Computed values

C15H13ClN2O2 (Cc, #9); r2SCAN+rVV10; unit cell volume: 1288 Å³; number of formula units Z: 4; volume per atom: 9.760 Å³
NiCo6Al (P4/mmm, #123); EAM (force field); unit cell volume: 93.60 Å³; number of formula units Z: 1
K8HfNb7O24 (R3m, #160); r2SCAN; unit cell volume (hexagonal axes): 1577 Å³; number of formula units Z: 3
ScNbVMo (Pm, #6); PET-OMAD-S (machine-learned potential); unit cell volume: 65.55 Å³; number of atoms in the cell: 4; volume per atom: 16.39 Å³
Zr4SiC2 (Cmcm, #63); HSE06; unit cell volume (28 atoms): 447.9 Å³
RuPd (R-3m, #166); SevenNet-0 (machine-learned potential); unit cell volume (hexagonal axes, 6 atoms): 88.12 Å³
BaCrReO6 (P312, #149); r2SCAN; unit cell volume: 131.5 Å³; number of atoms in the cell: 9
TaNSe (P2_1/c, #14); PBEsol; unit cell volume: 172.9 Å³; number of atoms in the cell: 12
SnHf2SiO8 (C2/m, #12); PBEsol; unit cell volume: 266.9 Å³; number of atoms in the cell: 24; volume per atom: 11.12 Å³
CsKSc2Te4 (C2/m); PBEsol; unit cell volume: 1060 Å³; number of formula units Z: 4
MgBePb2As4 (I-4, #82); PET-OMAD-S (machine-learned potential); unit cell volume: 411.9 Å³; number of atoms in the cell: 16
AlB2-type niobium diboride (P6/mmm, #191); mBEEF; unit cell volume (Z = 1): 27.27 Å³
GaSnSb (P-3m1); HSE06; unit cell volume (6 atoms): 188.0 Å³; volume per atom: 31.33 Å³
Pt3PdCoNiSi6 (Pm, #6); HSE12s; unit cell volume (12 atoms): 157.4 Å³
InGaSb2 (P3m1, #156); PET-OMat-S+D3(BJ) (machine-learned potential); unit cell volume: 127.8 Å³; number of atoms in the cell: 4
M'-yttrium tantalate; PBE0; unit cell volume (12 atoms): 147.1 Å³
24R-silicon carbide; PET-MAD-S 1.6 (machine-learned potential); unit cell volume (hexagonal axes, 48 atoms): 496.8 Å³
Ba3SSe2 (P-3m1, #164); PBEsol; unit cell volume (Z = 1): 204.6 Å³
WTa3S8 (P-6m2, #187); rev-vdW-DF2; unit cell volume: 228.8 Å³; number of formula units Z: 1
CoPtCu2 (Cmmm, #65); MACE-MPA-0 (machine-learned potential); unit cell volume: 103.4 Å³; number of atoms in the cell: 8; volume per atom: 12.92 Å³
LaBiSe3 (Pnma); r2SCAN; unit cell volume (Z = 4): 573.2 Å³
ZrNbCo (Ima2, #46); r2SCAN; unit cell volume: 199.7 Å³; number of atoms in the cell: 12; volume per atom: 16.64 Å³
Ga4Bi3As (P-43m); r2SCAN+rVV10; unit cell volume (8 atoms): 232.5 Å³; volume per atom: 29.06 Å³
wurtzite aluminum arsenide; PBEsol; unit cell volume (4 atoms): 91.65 Å³; volume per atom: 22.91 Å³
MgHgS2 (Pmn21); r2SCAN; unit cell volume (8 atoms): 194.0 Å³
TlZnBr4 (P-3, #147); r2SCAN+rVV10; unit cell volume: 360.5 Å³; number of atoms in the cell: 12; volume per atom: 30.04 Å³
Ti3GaB2 (Pmmm); r2SCAN; unit cell volume: 146.9 Å³; number of atoms in the cell: 12; volume per atom: 12.24 Å³
Sc2Al3SiGe (P-1); PBEsol; unit cell volume: 238.1 Å³; number of formula units Z: 2
Ni3RhGa4 (P4/mmm, #123); PBEsol; unit cell volume: 98.08 Å³; number of formula units Z: 1
BaAg2Ga (R-3m, #166); LDA; unit cell volume (hexagonal axes, Z = 3): 296.1 Å³; volume per atom: 24.68 Å³
CuTaAl6 (P4/mmm); MS-PBEl; unit cell volume (Z = 1): 123.8 Å³
rutile germania (P4_2/mnm, #136); PW91; unit cell volume: 58.51 Å³; number of formula units Z: 2